| Crystal | Symmetry | Theory | Remark | Magnetic moment [μB/formula unit] |
|---|---|---|---|---|
| Ba$_{3}$ScS$_{4}$Cl | #140 | PBE | - | 0.00 |
| BaSrMn$_{2}$O$_{6}$ | #187 | LDA | not the ground state | 5.89 |
| V$_{4}$IrNi$_{3}$ | #166 | r2SCAN | doubtful; another spin order may be lower | 2.42 |
| Ga2SiTe | I-42d | HSEsol | - | 0.00 |
| SrMg$_{2}$Cl$_{6}$ | #162 | r2SCAN+rVV10 | - | 0.00 |
| NbWSe$_{4}$ | #187 | rev-vdW-DF2 | - | 0.00 |
| MnGa | #63 | SCAN+rVV10 | another spin order may be lower | 3.32 |
| Zn$_{2}$TiMoN$_{4}$ | #7 | r2SCAN | - | 0.00 |
| Mo$_{2}$OsB$_{2}$ | #58 | r2SCAN+rVV10 | - | 0.00 |
| BeZn$_{2}$ | #140 | r2SCAN | - | 0.00 |
| FeTiO3 | P-1 | r2SCAN+U | - | 0.00 |
| YNi$_{4}$Ga$_{8}$ | #139 | PBE | - | 0.00 |
| PaPb3 | Pm-3m | OFR2 | - | 0.00 |
| Dy$_{3}$YN$_{4}$ | #194 | r2SCAN | 4f moments left out | 0.00 |
| Pt$_{8}$Zr$_{33}$N$_{30}$ | #2 | r2SCAN | - | 0.00 |
| NaAlSe$_{2}$ | #140 | HSE06 | - | 0.00 |
| hexagonal GaTe | #194 | HSE06+D3 | - | 0.00 |
| HfZr$_{4}$N$_{4}$ | #87 | r2SCAN | - | 0.00 |
| Dy$_{2}$O$_{2}$Se | #164 | r2SCAN | other calculations of this phase find no net moment | 10.0 |
| FeGaO$_{3}$ | #155 | PBE | not the ground state | 4.94 |
| NiRe$_{2}$O$_{8}$ | #12 | r2SCAN+U+rVV10 | - | 2.00 |
| YPdSn | P-62m | PBE | - | 0.00 |
| RbFeSe$_{2}$ | #119 | PBEsol | not the ground state | 1.28 |
| Ti$_{3}$Cu$_{5}$ | #69 | r2SCAN | - | 2.12 |
| Co$_{4}$PtPd$_{4}$ | #139 | r2SCAN | another spin order may be lower | 9.30 |
| CoMnV$_{4}$O$_{12}$ | #5 | r2SCAN+U | - | 8.00 |
| Heusler Co$_{2}$TiGa | - | r2SCAN | - | 0.00 |
| IrCo$_{3}$ | #221 | PBE | - | 5.32 |
| LiLa3Bi5 | P63/mcm | r2SCAN+rVV10 | - | 0.00 |
| KCrF$_{3}$ | #152 | PBE | - | 4.0 |
| Co3Ni4 | I4/mmm | r2SCAN | - | 8.30 |
| BaAc$_{2}$ThGeS$_{3}$ | #123 | r2SCAN | - | 0.00 |